First-principles data

* ScRhGa4 (space group Cmcm): r2SCAN orbital-resolved DOS at E_F for Sc 3d (eV⁻¹ per Sc atom) 0.50, orbital-resolved DOS at E_F for Rh 4d (eV⁻¹ per Rh atom) 0.30, orbital-resolved DOS at E_F for Ga 4s (eV⁻¹ per Ga atom) 0.039, orbital-resolved DOS at E_F for Ga 4p (eV⁻¹ per Ga atom) 0.18
* rhombohedral intermetallic Sc4Ru2PdSn (space group R-3m, No. 166): r2SCAN orbital-resolved DOS at E_F for Sc 3d (eV⁻¹ per Sc atom) 0.32, orbital-resolved DOS at E_F for Ru 4d (eV⁻¹ per Ru atom) 0.72, orbital-resolved DOS at E_F for Pd 4d (eV⁻¹ per Pd atom) 0.34, orbital-resolved DOS at E_F for Sn 5s (eV⁻¹ per Sn atom) 0.097, orbital-resolved DOS at E_F for Sn 5p (eV⁻¹ per Sn atom) 0.32
* hexagonal SbSc2Se (space group P-6m2, No. 187): r2SCAN orbital-resolved DOS at E_F for Sc 3d (eV⁻¹ per Sc atom) 0.79, orbital-resolved DOS at E_F for Sb 5s (eV⁻¹ per Sb atom) 0.001, orbital-resolved DOS at E_F for Sb 5p (eV⁻¹ per Sb atom) 0.082, orbital-resolved DOS at E_F for Se 4p (eV⁻¹ per Se atom) 0.040
* G-phase Co16Ge7Hf6: r2SCAN orbital-resolved DOS at E_F for Hf 5d (eV⁻¹ per Hf atom) 0.32, orbital-resolved DOS at E_F for Co 3d (eV⁻¹ per Co atom) 0.43, orbital-resolved DOS at E_F for Ge 4s (eV⁻¹ per Ge atom) 0.009, orbital-resolved DOS at E_F for Ge 4p (eV⁻¹ per Ge atom) 0.15
* monoclinic As4Ni3PdTi2Zr (space group Pm, No. 6): r2SCAN orbital-resolved DOS at E_F for Zr 4d (eV⁻¹ per Zr atom) 0.20, orbital-resolved DOS at E_F for Ti 3d (eV⁻¹ per Ti atom) 0.37, orbital-resolved DOS at E_F for Ni 3d (eV⁻¹ per Ni atom) 0.16, orbital-resolved DOS at E_F for Pd 4d (eV⁻¹ per Pd atom) 0.064, orbital-resolved DOS at E_F for As 4s (eV⁻¹ per As atom) 0.005, orbital-resolved DOS at E_F for As 4p (eV⁻¹ per As atom) 0.061
* hexagonal intermetallic CaPd2Zn3 (space group P6/mmm, No. 191): r2SCAN orbital-resolved DOS at E_F for Ca 3d (eV⁻¹ per Ca atom) 0.45, orbital-resolved DOS at E_F for Pd 4d (eV⁻¹ per Pd atom) 0.16, orbital-resolved DOS at E_F for Zn 3d (eV⁻¹ per Zn atom) 0.009
* monoclinic BiSeSn4Te2 (space group P2/m, No. 10): r2SCAN+rVV10 orbital-resolved DOS at E_F for Se 4p (eV⁻¹ per Se atom) 0.20
* tetragonal Ni2PdSe2 (nickel palladium selenide) (space group I4/mmm, No. 139): r2SCAN orbital-resolved DOS at E_F for Ni 3d (eV⁻¹ per Ni atom) 0.71, orbital-resolved DOS at E_F for Pd 4d (eV⁻¹ per Pd atom) 0.44, orbital-resolved DOS at E_F for Se 4p (eV⁻¹ per Se atom) 0.39
* tetragonal YFeSi3 (yttrium iron silicide) (space group I4mm, No. 107): r2SCAN orbital-resolved DOS at E_F for Y 4d (eV⁻¹ per Y atom) 0.24, orbital-resolved DOS at E_F for Fe 3d (eV⁻¹ per Fe atom) 0.83, orbital-resolved DOS at E_F for Si 3p (eV⁻¹ per Si atom) 0.17
* orthorhombic CsEuFeO3 (cesium europium iron oxide) (space group Cmcm, No. 63): r2SCAN+U orbital-resolved DOS at E_F for Eu 5d (eV⁻¹ per Eu atom) 0.061, orbital-resolved DOS at E_F for Eu 4f (eV⁻¹ per Eu atom) 2.05, orbital-resolved DOS at E_F for Fe 3d (eV⁻¹ per Fe atom) 0.20, orbital-resolved DOS at E_F for O 2p (eV⁻¹ per O atom) 0.049
* tetragonal DyZrSb (dysprosium zirconium antimonide) (space group I4/mmm, No. 139): r2SCAN+rVV10 orbital-resolved DOS at E_F for Dy 5d (eV⁻¹ per Dy atom) 1.12, orbital-resolved DOS at E_F for Zr 4d (eV⁻¹ per Zr atom) 1.10, orbital-resolved DOS at E_F for Sb 5s (eV⁻¹ per Sb atom) 0.012, orbital-resolved DOS at E_F for Sb 5p (eV⁻¹ per Sb atom) 0.097
* TiNbGe2As2 (space group P4mm): r2SCAN orbital-resolved DOS at E_F for Ti 3d (eV⁻¹ per Ti atom) 0.58, orbital-resolved DOS at E_F for Nb 4d (eV⁻¹ per Nb atom) 0.45, orbital-resolved DOS at E_F for Ge 4s (eV⁻¹ per Ge atom) 0.014, orbital-resolved DOS at E_F for Ge 4p (eV⁻¹ per Ge atom) 0.10, orbital-resolved DOS at E_F for As 4s (eV⁻¹ per As atom) 0.012, orbital-resolved DOS at E_F for As 4p (eV⁻¹ per As atom) 0.17
* trigonal HfZrO (hafnium zirconium oxide) (space group P3m1, No. 156): r2SCAN orbital-resolved DOS at E_F for Hf 5d (eV⁻¹ per Hf atom) 0.32, orbital-resolved DOS at E_F for Zr 4d (eV⁻¹ per Zr atom) 0.33, orbital-resolved DOS at E_F for O 2p (eV⁻¹ per O atom) 0.039
* tetragonal CoPd5Se (cobalt palladium selenide) (space group P4/mmm, No. 123): r2SCAN orbital-resolved DOS at E_F for Co 3d (eV⁻¹ per Co atom) 0.20, orbital-resolved DOS at E_F for Pd 4d (eV⁻¹ per Pd atom) 0.32, orbital-resolved DOS at E_F for Se 4p (eV⁻¹ per Se atom) 0.51
* tetragonal intermetallic FePd6Ag (space group P4/mmm, No. 123): r2SCAN orbital-resolved DOS at E_F for Fe 3d (eV⁻¹ per Fe atom) 0.59, orbital-resolved DOS at E_F for Pd 4d (eV⁻¹ per Pd atom) 0.79, orbital-resolved DOS at E_F for Ag 4d (eV⁻¹ per Ag atom) 0.11
* orthorhombic Al2FeGaIr2Ti3 (space group Amm2, No. 38): r2SCAN orbital-resolved DOS at E_F for Ti 3d (eV⁻¹ per Ti atom) 0.41, orbital-resolved DOS at E_F for Fe 3d (eV⁻¹ per Fe atom) 0.35, orbital-resolved DOS at E_F for Ir 5d (eV⁻¹ per Ir atom) 0.15, orbital-resolved DOS at E_F for Ga 4s (eV⁻¹ per Ga atom) 0.011, orbital-resolved DOS at E_F for Ga 4p (eV⁻¹ per Ga atom) 0.20, orbital-resolved DOS at E_F for Al 3p (eV⁻¹ per Al atom) 0.22
* hexagonal intermetallic TiAgAl6 (space group P-6m2, No. 187): r2SCAN orbital-resolved DOS at E_F for Ti 3d (eV⁻¹ per Ti atom) 1.20, orbital-resolved DOS at E_F for Ag 4d (eV⁻¹ per Ag atom) 0.050, orbital-resolved DOS at E_F for Al 3p (eV⁻¹ per Al atom) 0.19
* Am2Ti3O8 (space group C2/m): r2SCAN+U orbital-resolved DOS at E_F for Am 6d (eV⁻¹ per Am atom) 0.017, orbital-resolved DOS at E_F for Am 5f (eV⁻¹ per Am atom) 0.90, orbital-resolved DOS at E_F for Ti 3d (eV⁻¹ per Ti atom) 0.11, orbital-resolved DOS at E_F for O 2p (eV⁻¹ per O atom) 0.016
* monoclinic AgKSe2TeZr (space group P2_1/m, No. 11): r2SCAN+rVV10 orbital-resolved DOS at E_F for Ag 4d (eV⁻¹ per Ag atom) 0.008, orbital-resolved DOS at E_F for Zr 4d (eV⁻¹ per Zr atom) 0.099, orbital-resolved DOS at E_F for Te 5s (eV⁻¹ per Te atom) 0.00, orbital-resolved DOS at E_F for Te 5p (eV⁻¹ per Te atom) 0.044, orbital-resolved DOS at E_F for Se 4p (eV⁻¹ per Se atom) 0.006
* triclinic Ag2BiS3 (silver bismuth sulfide) (space group P-1, No. 2): r2SCAN orbital-resolved DOS at E_F for Ag 4d (eV⁻¹ per Ag atom) 0.28, orbital-resolved DOS at E_F for Bi 6s (eV⁻¹ per Bi atom) 0.054, orbital-resolved DOS at E_F for Bi 6p (eV⁻¹ per Bi atom) 0.083, orbital-resolved DOS at E_F for S 3p (eV⁻¹ per S atom) 0.55
* tetragonal La2Pd4GaAs3 (lanthanum palladium gallium arsenide) (space group P-4m2, No. 115): r2SCAN orbital-resolved DOS at E_F for As 4p (eV⁻¹ per As atom) 0.39
* tetragonal intermetallic Y5Zn2Ga (space group I4/mcm, No. 140): r2SCAN orbital-resolved DOS at E_F for Y 4d (eV⁻¹ per Y atom) 0.82, orbital-resolved DOS at E_F for Zn 3d (eV⁻¹ per Zn atom) 0.010, orbital-resolved DOS at E_F for Ga 4s (eV⁻¹ per Ga atom) 0.012, orbital-resolved DOS at E_F for Ga 4p (eV⁻¹ per Ga atom) 0.31
* Rh4Ir5 (space group I4/mmm): r2SCAN orbital-resolved DOS at E_F for Rh 4d (eV⁻¹ per Rh atom) 0.84, orbital-resolved DOS at E_F for Ir 5d (eV⁻¹ per Ir atom) 0.87
* Li2Lu3Ge3 (space group Cmcm): r2SCAN orbital-resolved DOS at E_F for Lu 5d (eV⁻¹ per Lu atom) 0.38, orbital-resolved DOS at E_F for Lu 4f (eV⁻¹ per Lu atom) 0.001, orbital-resolved DOS at E_F for Ge 4s (eV⁻¹ per Ge atom) 0.011, orbital-resolved DOS at E_F for Ge 4p (eV⁻¹ per Ge atom) 0.19